Computed values

Task: estimate the DFT-r2SCAN result for monoclinic KNb(PO4)2 (C2/c).
Answer: absolute value of the nuclear quadrupole coupling constant of niobium 33.1 MHz, Nb NQR frequency ν_NQR (highest line) 5.33 MHz, principal EFG component Vzz at the P site -5.42 ×10²¹ V/m² and ηQ(P) 0.11

Task: estimate the DFT-r2SCAN result for monoclinic Sr2Ca2Pd3 (C2/m).
Answer: absolute value of the nuclear quadrupole coupling constant of calcium 3.02 MHz and Ca NQR frequency ν_NQR (highest line) 0.643 MHz

Task: estimate the DFT-r2SCAN result for hexagonal GaNbS2 (P-6m2).
Answer: absolute value of the nuclear quadrupole coupling constant of niobium 24.8 MHz, Nb NQR frequency ν_NQR (highest line) 4.14 MHz, principal EFG component Vzz at the S site 0.60 ×10²¹ V/m², ηQ(S) 0.00, absolute value of the nuclear quadrupole coupling constant of sulfur 1.01 MHz and S NQR frequency ν_NQR (highest line) 0.505 MHz

Q: What does r2SCAN+rVV10 give for orthorhombic PtI2Cl2 (Cmmm)?
A: The absolute value of the nuclear quadrupole coupling constant of chlorine is 55.8 MHz and the Cl NQR frequency ν_NQR (highest line) is 27.9 MHz.

Task: estimate the DFT-r2SCAN result for Sillén-type BaBiO2Br.
Answer: absolute value of the nuclear quadrupole coupling constant of bismuth 383 MHz, Bi NQR frequency ν_NQR (highest line) 62.9 MHz, principal EFG component Vzz at the O site 5.89 ×10²¹ V/m², ηQ(O) 0.78, absolute value of the nuclear quadrupole coupling constant of oxygen 3.65 MHz and O NQR frequency ν_NQR (highest line) 1.00 MHz

Q: What does r2SCAN+rVV10 give for rhombohedral ZnIn2Bi (R3m)?
A: The absolute value of the nuclear quadrupole coupling constant of bismuth is 148 MHz and the Bi NQR frequency ν_NQR (highest line) is 24.6 MHz.

Task: estimate the DFT-r2SCAN result for NdZnIn (P63/mmc).
Answer: absolute value of the nuclear quadrupole coupling constant of indium 122 MHz and In NQR frequency ν_NQR (highest line) 20.4 MHz

Task: estimate the r2SCAN+rVV10 result for triclinic C9H10AsNO4 (P-1).
Answer: absolute value of the nuclear quadrupole coupling constant of nitrogen 3.00 MHz and N NQR frequency ν_NQR (highest line) 2.66 MHz

Q: What does DFT-r2SCAN give for tetragonal CaAg2Zn2 (I4/mmm)?
A: The absolute value of the nuclear quadrupole coupling constant of zinc is 7.61 MHz and the Zn NQR frequency ν_NQR (highest line) is 2.28 MHz.

Q: What does DFT-r2SCAN give for tetragonal KNaAmTaO5 (P4/nmm)?
A: The absolute value of the nuclear quadrupole coupling constant of sodium is 1.83 MHz, the Na NQR frequency ν_NQR (highest line) is 0.914 MHz, the principal EFG component Vzz at the Ta site is 23.8 ×10²¹ V/m², the ηQ(Ta) is 0.00, the absolute value of the nuclear quadrupole coupling constant of tantalum is 1828 MHz and the Ta NQR frequency ν_NQR (highest line) is 392 MHz.

Q: What does DFT-r2SCAN give for orthorhombic ordered Ba0.5Sr0.5Al (Amm2)?
A: The absolute value of the nuclear quadrupole coupling constant of strontium is 11.9 MHz and the Sr NQR frequency ν_NQR (highest line) is 1.99 MHz.

Task: estimate the r2SCAN+U result for rhombohedral Sr2Mn(BO3)2 (R-3m).
Answer: absolute value of the nuclear quadrupole coupling constant of manganese 14.3 MHz, Mn NQR frequency ν_NQR (highest line) 4.30 MHz, principal EFG component Vzz at the B site 2.70 ×10²¹ V/m², ηQ(B) 0.00, absolute value of the nuclear quadrupole coupling constant of boron 2.65 MHz and B NQR frequency ν_NQR (highest line) 1.33 MHz

Q: What does DFT-r2SCAN give for tetragonal Zr2NiZn (P4/mmm)?
A: The absolute value of the nuclear quadrupole coupling constant of nickel is 4.42 MHz, the Ni NQR frequency ν_NQR (highest line) is 2.21 MHz, the principal EFG component Vzz at the Zn site is 0.55 ×10²¹ V/m², the ηQ(Zn) is 0.00, the absolute value of the nuclear quadrupole coupling constant of zinc is 1.63 MHz and the Zn NQR frequency ν_NQR (highest line) is 0.490 MHz.

Q: What does r2SCAN+U+rVV10 give for monoclinic MoOI2 (C2/m)?
A: The absolute value of the nuclear quadrupole coupling constant of oxygen is 0.757 MHz and the O NQR frequency ν_NQR (highest line) is 0.219 MHz.

Q: What does DFT-r2SCAN give for rhombohedral BaCo12B6 (R-3m)?
A: The absolute value of the nuclear quadrupole coupling constant of boron is 0.658 MHz and the B NQR frequency ν_NQR (highest line) is 0.340 MHz.

Q: What does DFT-r2SCAN give for tetragonal HfNbPd (P4/nmm)?
A: The absolute value of the nuclear quadrupole coupling constant of niobium is 45.4 MHz, the Nb NQR frequency ν_NQR (highest line) is 7.56 MHz, the principal EFG component Vzz at the Pd site is -8.46 ×10²¹ V/m², the ηQ(Pd) is 0.00, the absolute value of the nuclear quadrupole coupling constant of palladium is 135 MHz and the Pd NQR frequency ν_NQR (highest line) is 40.5 MHz.

Task: estimate the DFT-r2SCAN result for rhombohedral Ca3ScRhO6 (R-3c).
Answer: absolute value of the nuclear quadrupole coupling constant of oxygen 4.38 MHz and O NQR frequency ν_NQR (highest line) 1.31 MHz

Q: What does DFT-r2SCAN give for trigonal Ni2ZnSi2 (P-3m1)?
A: The absolute value of the nuclear quadrupole coupling constant of zinc is 26.0 MHz, the Zn NQR frequency ν_NQR (highest line) is 7.79 MHz, the principal EFG component Vzz at the Si site is -4.35 ×10²¹ V/m² and the ηQ(Si) is 0.00.

Task: estimate the r2SCAN+rVV10 result for orthorhombic Cs2Ag2ZrSe4 (C222).
Answer: absolute value of the nuclear quadrupole coupling constant of zirconium 0.578 MHz, Zr NQR frequency ν_NQR (highest line) 0.160 MHz, principal EFG component Vzz at the Se site 11.2 ×10²¹ V/m² and ηQ(Se) 0.72

Task: estimate the r2SCAN+rVV10 result for triclinic RbTiSe2S (P-1).
Answer: absolute value of the nuclear quadrupole coupling constant of titanium 19.4 MHz, Ti NQR frequency ν_NQR (highest line) 4.12 MHz, principal EFG component Vzz at the S site 1.51 ×10²¹ V/m², ηQ(S) 0.59, absolute value of the nuclear quadrupole coupling constant of sulfur 2.53 MHz and S NQR frequency ν_NQR (highest line) 1.34 MHz

Q: What does r2SCAN+rVV10 give for orthorhombic CsLaMnS3 (Cmcm)?
A: The absolute value of the nuclear quadrupole coupling constant of lanthanum is 46.2 MHz, the La NQR frequency ν_NQR (highest line) is 9.85 MHz, the principal EFG component Vzz at the Mn site is -4.29 ×10²¹ V/m², the ηQ(Mn) is 0.49, the absolute value of the nuclear quadrupole coupling constant of manganese is 34.3 MHz and the Mn NQR frequency ν_NQR (highest line) is 9.86 MHz.

Q: What does r2SCAN+rVV10 give for rhombohedral thallium tin trichloride (R-3)?
A: The absolute value of the nuclear quadrupole coupling constant of chlorine is 18.9 MHz and the Cl NQR frequency ν_NQR (highest line) is 9.51 MHz.

Task: estimate the DFT-r2SCAN result for orthorhombic MgScCrS4 (Imma).
Answer: absolute value of the nuclear quadrupole coupling constant of scandium 6.04 MHz, Sc NQR frequency ν_NQR (highest line) 1.29 MHz, principal EFG component Vzz at the Cr site -1.01 ×10²¹ V/m², ηQ(Cr) 0.51, absolute value of the nuclear quadrupole coupling constant of chromium 3.67 MHz and Cr NQR frequency ν_NQR (highest line) 1.91 MHz

Task: estimate the DFT-r2SCAN result for La2MnIr4Ge3 (P-4m2).
Answer: absolute value of the nuclear quadrupole coupling constant of manganese 15.1 MHz and Mn NQR frequency ν_NQR (highest line) 4.53 MHz

Q: What does DFT-r2SCAN give for In3Ga5O12 (Ia-3d)?
A: The absolute value of the nuclear quadrupole coupling constant of oxygen is 2.06 MHz and the O NQR frequency ν_NQR (highest line) is 0.612 MHz.

Task: estimate the DFT-r2SCAN result for orthorhombic MnPd2Zn (Pmmm).
Answer: absolute value of the nuclear quadrupole coupling constant of palladium 75.5 MHz, Pd NQR frequency ν_NQR (highest line) 22.6 MHz, principal EFG component Vzz at the Zn site 1.67 ×10²¹ V/m², ηQ(Zn) 0.47, absolute value of the nuclear quadrupole coupling constant of zinc 4.94 MHz and Zn NQR frequency ν_NQR (highest line) 1.42 MHz

Q: What does r2SCAN+rVV10 give for rhombohedral CsGdS2 (R-3m)?
A: The absolute value of the nuclear quadrupole coupling constant of gadolinium is 169 MHz, the Gd NQR frequency ν_NQR (highest line) is 84.4 MHz, the principal EFG component Vzz at the S site is -0.112 ×10²¹ V/m², the ηQ(S) is 0.10, the absolute value of the nuclear quadrupole coupling constant of sulfur is 0.188 MHz and the S NQR frequency ν_NQR (highest line) is 0.094 MHz.

Task: estimate the r2SCAN+rVV10 result for rhombohedral CsKSn2O3 (R-3m).
Answer: absolute value of the nuclear quadrupole coupling constant of oxygen 5.86 MHz and O NQR frequency ν_NQR (highest line) 1.72 MHz

Task: estimate the DFT-r2SCAN result for orthorhombic Mg3Hf2Ni2 (Cmmm).
Answer: absolute value of the nuclear quadrupole coupling constant of nickel 20.8 MHz and Ni NQR frequency ν_NQR (highest line) 10.4 MHz

Q: What does DFT-r2SCAN give for orthorhombic SrNiGa2 (Cmcm)?
A: The absolute value of the nuclear quadrupole coupling constant of nickel is 8.37 MHz, the Ni NQR frequency ν_NQR (highest line) is 4.64 MHz, the principal EFG component Vzz at the Ga site is 6.96 ×10²¹ V/m², the ηQ(Ga) is 0.01, the absolute value of the nuclear quadrupole coupling constant of gallium is 28.8 MHz and the Ga NQR frequency ν_NQR (highest line) is 14.4 MHz.

Q: What does r2SCAN+U give for triclinic ZnCo(PO4)(OH) (P-1)?
A: The absolute value of the nuclear quadrupole coupling constant of hydrogen is 0.264 MHz, the H NQR frequency ν_NQR (highest line) is 0.201 MHz, the principal EFG component Vzz at the P site is 1.30 ×10²¹ V/m² and the ηQ(P) is 0.90.

Task: estimate the DFT-r2SCAN result for LaScIn2 (P4/mmm).
Answer: absolute value of the nuclear quadrupole coupling constant of scandium 4.18 MHz and Sc NQR frequency ν_NQR (highest line) 0.896 MHz